Calculated properties

With r2SCAN meta-GGA, we obtain for quartz-type aluminum orthoarsenate (01-12) (top layer O, then O) an occupied surface-state energy relative to the VBM of 0.20 eV, an energy separation of unfilled surface states below the conduction-band bottom of 0.21 eV and a directionally averaged tensile surface stress of -0.1 N/m.
Calculations on CuAuF₅ (0 1 0) (space group P-1, #2) (top layer a half layer of Au, then F) with r2SCAN meta-GGA yield an occupied surface-state energy relative to the VBM of 0.25 eV and a directionally averaged tensile surface stress of 0.6 N/m.
With r²SCAN+U, we obtain for the (100) surface of Cr2Te4O11 (space group P21/c) (ending in O over Te, O and O) an occupied surface-state energy relative to the VBM of 0.52 eV and a directionally averaged tensile surface stress of 0.8 N/m.
Calculations on α-cobalt(II) metavanadate (2 0 -1) (top layer O, then V) with r²SCAN+U yield an occupied surface-state energy relative to the VBM of 0.15 eV and a directionally averaged tensile surface stress of -0.4 N/m.
Calculations on a (0 2 1)-oriented surface of potassium erbium bis(sulfate) (space group P2₁/c, #14) (top layer K (out of KS), then O, O, K, O, S (out of KS) and S) with r2SCAN meta-GGA (remark: 4f levels left out) yield an occupied surface-state energy relative to the VBM of 0.96 eV, an energy separation of unfilled surface states below the conduction-band bottom of 0.47 eV and a directionally averaged tensile surface stress of 0.5 N/m.
With r2SCAN meta-GGA, we obtain for K2NiF4-type Ba₂ZrO₄ (1 1 0) (top layer a half layer of O, then Ba₂ZrO₂) an occupied surface-state energy relative to the VBM of 0.16 eV and a directionally averaged tensile surface stress of 0.4 N/m.
With r2SCAN meta-GGA, we obtain for EuBi₂O₄Br (1 1 4) (space group P4/mmm, #123) (top layer BiO₂, then EuBr) an occupied surface-state energy relative to the VBM of 0.26 eV and a directionally averaged tensile surface stress of -0.4 N/m.
With r²SCAN+U, we obtain for BaV₄O₉ (1 0 1) (space group P2/c, #13) (top layer a half layer of BaO₅, then 2 O) an occupied surface-state energy relative to the VBM of 0.34 eV and a directionally averaged tensile surface stress of 0.1 N/m.